Simulation summary

Mg₂GaAsN₄ (Pmn2₁, orthorhombic) by PBEsol -> ΘD (elastic) 606.5 K
Cu3AsS3Se (Aem2) by r2SCAN-L (remark: doubtful: it includes the strain energy of another functional's geometry) -> energy relative to the ordered Cm structure 0.880 meV atom⁻¹
Ir₂AsO₅ (P2₁/c, monoclinic) by r2SCAN+rVV10 -> ρ 10.74 g cm⁻³, E_compound − E_competing phases 145 meV atom⁻¹, atomisation energy per atom 4.97 eV/atom, Fermi-level density of states 0.26 per eV per atom
Lu₂MoO₆ (C2/c, monoclinic) by HSEsol -> calculated VBM–CBM gap 3.3 eV
Nb3VC2Si2 (Pm) by SOGGA -> calculated VBM–CBM gap 0.0 eV
Ni3Bi2Te2 (C2/m) by r2SCAN+rVV10 -> partial DOS of Ni 3d states at EF per eV and Ni atom 0.59, partial DOS of Bi 6s states at EF per eV and Bi atom 0.014, partial DOS of Bi 6p states at EF per eV and Bi atom 0.48, partial DOS of Te 5s states at EF per eV and Te atom 0.017, partial DOS of Te 5p states at EF per eV and Te atom 0.48
Pb₃Ga₃Ge₂SbO₁₄ (P321, trigonal) by r²SCAN -> Pugh's ratio B/G 2.42, vl 4.70 km s⁻¹, shear-wave speed cs 2.43 km s⁻¹, mean sound velocity vm 2.72 km s⁻¹, Debye temperature TD 337 K, minimum phonon thermal conductivity 0.92 W/(m·K)
HP2-silicon(IV) sulfide, N atom occupying a S lattice site (NS), site 4e at 0.41 0.14 0.58, in the growth that favours it most by r2SCAN with HSE06 band edges -> defect formation energy at mid-gap 1.80 eV